DFT results

* nickel monoaluminide (R-3m, No. 166): PBEsol cell volume (hexagonal axes, Z = 3) 70.38 Å³, volume per atom 11.73 Å³
* SrMgC2O6 (R-3): HSE06 cell volume (hexagonal axes) 347.1 Å³, number of atoms in the cell 30